DFT results

Within GGA-PBEsol, tetragonal Cr$_{2}$Ni$_{5}$Rh in I4/mmm (remark: another spin order may be lower) is found to have a magnetic moment of 3.55 μB per formula unit.
orthorhombic ScZr$_{2}$Si$_{6}$ in Cmcm was studied in r²SCAN, where its magnetic moment equals 0.00 μB per formula unit.
trigonal BaCoRuO$_{6}$ in P312 was studied in r2SCAN+U, where its magnetic moment equals 0.00 μB per formula unit.
Within r2SCAN+rVV10, hexagonal La$_{2}$Th$_{3}$Sn$_{3}$B in P6$_{3}$/mcm (remark: the magnetic order is undecided) is found to have a magnetic moment of 0.75 μB per formula unit.
CdAs2 in I4122 was studied in r²SCAN, where its magnetic moment equals 0.00 μB per formula unit.
Cs3AuO3 in P-1 was studied in HSE, where its magnetic moment equals 0.00 μB per formula unit.
Within r²SCAN, hexagonal Mg$_{2}$Ni$_{3}$Pt in P6$_{3}$/mmc (remark: the magnetic order is undecided) is found to have a magnetic moment of 0.00 μB per formula unit.
hexagonal Tm$_{2}$PdSi$_{3}$ in P6/mmm was studied in r²SCAN (remark: 4f moments left out), where its magnetic moment equals 0.00 μB per formula unit.
trigonal Co$_{4}$H in P$\bar{3}$m1 was studied in r²SCAN, where its magnetic moment equals 6.83 μB per formula unit.
Within r2SCAN+U, Mn3FeO4 in I222 (remark: the magnetic order is undecided) is found to have a magnetic moment of 0.00 μB per formula unit.
triclinic NaMo$_{2}$O$_{5}$ in P$\bar{1}$ was studied in r²SCAN, where its magnetic moment equals 0.00 μB per formula unit.
CdZnMnO4 in P4122 was studied in r²SCAN (remark: another spin order may be lower), where its magnetic moment equals 3.00 μB per formula unit.
rhombohedral H$_{3}$AsO$_{3}$ in R3 was studied in HSE, where its magnetic moment equals 0.00 μB per formula unit.
Within r2SCAN+rVV10, PtTe2 in P-3m1 is found to have a magnetic moment of 0.00 μB per formula unit.
cubic NaBaYWO$_{6}$ in F$\bar{4}$3m was studied in HSE, where its magnetic moment equals 0.00 μB per formula unit.
Within HSEsol, tetragonal MgCd$_{3}$Te$_{4}$ in I$\bar{4}$2m is found to have a magnetic moment of 0.00 μB per formula unit.